Formula & Symmetry & System & Method & Remark & Midgap formation energy [eV] \\
\hline
Sr2MgUO6 & P21/c & Sr vacancy, in the growth that favours it most & r2SCAN with HSE06 band edges & - & 2.14 \\
CrVO4-type InO₄P & - & Hᵢ defect, in the growth that favours it most & r2SCAN with HSE06 band edges & further charges may be stable & 0.14 \\
HfS₂ & Fd3̄m, #227 & Sc_Hf defect, in the growth that favours it most & r2SCAN with HSE06 band edges & further charges may be stable & 0.53 \\
SeSi₂ & Cmcm, #63 & I_Se defect, in the growth that favours it most & r2SCAN+rVV10 with HSE06 band edges & - & 1.72 \\